DFT results

| crystal | symmetry | functional | remark | result |
|---|---|---|---|---|
| CdBaO2 | No. 62 | DFT (r2SCAN) | - | volume of the unit cell 270.7 Å³; number of formula units Z 4 |
| Sn2MnSr | No. 139 | DFT-PBE | not the ground state | conventional cell volume 455.3 Å³; number of atoms in the cell 16; volume per atom 28.46 Å³ |